First-principles data

HSE12 gives YTaAs (I4/mmm) a volume of the conventional unit cell (12 atoms) of 242.7 Å³.
DFT (PBE) gives Nb$_3$Be$_2$ intermetallic (#127) a volume of the conventional unit cell (10 atoms) of 142.8 Å³.
DFT (r2SCAN) predicts that CrRu5 (Cm) has a volume of the conventional unit cell of 158.3 Å³ and a number of atoms in the cell of 12.
DFT (r2SCAN) predicts that In2TiO2 (C2/m) has a volume of the conventional unit cell (Z = 4) of 360.8 Å³.
DFT (r2SCAN) predicts that AgHg$_2$BS$_4$ (#121) has a volume of the conventional unit cell of 333.8 Å³ and a number of atoms in the cell of 16.
hybrid DFT (HSE06) predicts that Mg$_2$HfZr$_7$Zn$_2$ intermetallic (#107) has a volume of the conventional unit cell of 525.0 Å³ and a number of atoms in the cell of 24.
DFT (PBE) predicts that rock-salt InN has a volume of the conventional unit cell of 104.4 Å³ and a number of formula units Z of 4.
DFT (LDA) predicts that K$_3$NaCrCl$_6$ (potassium sodium chromium chloride) (#166) has a volume of the conventional unit cell (hexagonal axes, Z = 3) of 866.5 Å³ and a volume per atom of 26.26 Å³.
DFT (PBEsol) gives Sn$_4$SSe$_3$ (#12) a volume of the conventional unit cell (16 atoms) of 409.1 Å³.
r2SCAN+SOC predicts that HfTaIn$_4$ intermetallic (#123) has a volume of the conventional unit cell (Z = 1) of 133.6 Å³ and a volume per atom of 22.26 Å³.
GFN1-xTB (tight binding) gives In4PAs3 (Pmm2) a volume of the conventional unit cell (8 atoms) of 221.3 Å³.
GFN1-xTB (tight binding) predicts that ZrS$_2$ (zirconium sulfide) (#14) has a volume of the conventional unit cell (12 atoms) of 253.1 Å³.
DFT (r2SCAN) gives Sc$_6$ZnHg$_2$Al$_3$ intermetallic (#65) a volume of the conventional unit cell of 478.5 Å³, a number of formula units Z of 2 and a volume per atom of 19.94 Å³.
DFT (r2SCAN) gives AgSb$_2$Se$_3$I (#11) a volume of the conventional unit cell (Z = 2) of 411.6 Å³.
BLYP gives ScCu2 (I4/mmm) a volume of the conventional unit cell (Z = 2) of 95.88 Å³.
MACE-MPA-0 (machine-learned potential) predicts that Ir$_4$Pt$_5$ intermetallic (#139) has a volume of the conventional unit cell of 270.9 Å³ and a number of formula units Z of 2.